Computed values

compound & symmetry & functional & remark & result \\
\hline
AlGaZr & Pnma & r2SCAN meta-GGA & - & unit-cell volume 211.3 Å³; number of formula units Z 4 \\
MoWTa$_2$C$_4$ & P3m1 & r2SCAN meta-GGA & - & unit cell volume 87.27 Å³; number of formula units Z 1 \\
chalcopyrite CdSiAs$_2$ & - & r2SCAN+rVV10 & - & cell volume V 378.1 Å³; number of formula units Z 4; volume per atom 23.63 Å³ \\
SrTlIO$_6$ & P$\bar{3}$1c & r2SCAN meta-GGA & - & conventional cell volume 274.9 Å³; number of formula units Z 2 \\
Bi$_2$Tl$_3$K$_3$ & Cmcm & r2SCAN+rVV10 & - & cell volume V (Z = 4) 1178 Å³ \\
Mg$_2$Si & P6$_2$22 & DFT (PBE) & - & volume of the unit cell (18 atoms) 354.6 Å³; volume per atom 19.70 Å³ \\
AgPt$_6$Mg & Fm$\bar{3}$m & DFT (PBEsol) & - & cell volume V 485.5 Å³; number of atoms in the cell 32; volume per atom 15.17 Å³ \\
CdGaPSe & R3m & r2SCAN+SOC & - & volume of the unit cell (hexagonal axes, 12 atoms) 287.7 Å³ \\
TiSc$_2$ZnO$_6$ & R3 & MACE-MPA-0 (machine-learned potential) & - & conventional cell volume (hexagonal axes) 342.9 Å³; number of formula units Z 3 \\
AlSn & P-6m2 & MACE-MPA-0 (machine-learned potential) & - & cell volume V 137.0 Å³; number of atoms in the cell 6 \\
Sr$_2$GeS$_4$ & Ama2 & r2SCAN meta-GGA & - & unit cell volume (28 atoms) 726.3 Å³ \\
GaTlCs$_2$Cl$_6$ & Fm$\bar{3}$m & BEEF-vdW & - & unit cell volume 1361 Å³; number of formula units Z 4 \\
cubic perovskite FeSrO$_3$ & - & r2SCAN meta-GGA & - & unit cell volume 56.15 Å³; number of formula units Z 1; volume per atom 11.23 Å³ \\
LiNbO3-type TiMnO$_3$ & - & PBEsol+U & not the ground state & unit cell volume (hexagonal axes) 323.6 Å³; number of atoms in the cell 30; volume per atom 10.79 Å³ \\
Cu$_3$BaO$_4$ & Cmmm & r2SCAN+rVV10 & - & conventional cell volume 234.4 Å³; number of formula units Z 2; volume per atom 14.65 Å³ \\
Nb2VAu2 & I4/mmm & MS-PBEl & - & unit cell volume 165.8 Å³; number of formula units Z 2 \\
InScS$_2$ & R3m & r2SCAN meta-GGA & - & unit cell volume (hexagonal axes) 273.0 Å³; number of formula units Z 3 \\
Al$_2$HfSi & I$\bar{4}$m2 & DFT (PBEsol) & - & unit cell volume (8 atoms) 127.5 Å³; volume per atom 15.93 Å³ \\
InKS$_2$ & R$\bar{3}$m & DFT (PBE) & - & cell volume V (hexagonal axes, Z = 3) 298.2 Å³ \\
CuZrSi$_2$ & P4/nmm & PET-MAD-S 1.6 (machine-learned potential) & - & conventional cell volume (8 atoms) 123.9 Å³ \\
SnGe5Si10 & P1 & DFT (PBEsol) & - & volume of the conventional unit cell 347.2 Å³; number of formula units Z 1 \\
NbAgRb$_2$O$_4$ & I$\bar{4}$2m & DFT (PBEsol) & - & volume of the conventional unit cell (Z = 2) 319.8 Å³ \\
Ag$_4$SrBaGe$_2$Si$_2$ & Amm2 & SevenNet-l3i5 (machine-learned potential) & - & volume of the unit cell 445.0 Å³; number of formula units Z 2 \\
Cu$_2$NiPd$_9$ & P4/mmm & PET-OMat-S (machine-learned potential) & - & unit cell volume 173.2 Å³; number of atoms in the cell 12 \\
BeMgSrN$_2$ & I4mm & DFT (PBEsol) & - & unit cell volume 143.7 Å³; number of atoms in the cell 10; volume per atom 14.37 Å³ \\
AuLaNaSb & F$\bar{4}$3m & DFT (PBEsol) & - & cell volume (Z = 4) 411.2 Å³ \\
Cu$_8$Au & I4/mmm & SevenNet-l3i5 (machine-learned potential) & - & unit cell volume 226.2 Å³; number of formula units Z 2 \\
HfTe$_2$O$_6$ & R$\bar{3}$ & r2SCAN+rVV10 & - & volume of the conventional unit cell (hexagonal axes) 489.5 Å³; number of formula units Z 3 \\
Ti$_3$SrSb$_4$ & Fmmm & r2SCAN meta-GGA & - & volume of the conventional unit cell (Z = 8) 1518 Å³ \\
In4AlN5 & R3m & DFT-LDA & - & volume of the unit cell (hexagonal axes) 428.3 Å³; number of formula units Z 3 \\
IrSrBa$_2$Se$_6$ & Fm$\bar{3}$m & SevenNet-l3i5 (machine-learned potential) & - & unit cell volume 1237 Å³; number of atoms in the cell 40; volume per atom 30.94 Å³ \\
CoRu$_4$Mo$_3$ & Cmm2 & r2SCAN meta-GGA & - & unit cell volume 223.4 Å³; number of formula units Z 2 \\